monoclinic SnSe₂O₆ (P2₁/c), biaxial ε_∥ = +2.4%, (100) plane / HSE06 / longest O–X distance (X = first-shell neighbor): 1.701 Å / out-of-plane strain ε_⊥ for the (100) orientation: -1.681 %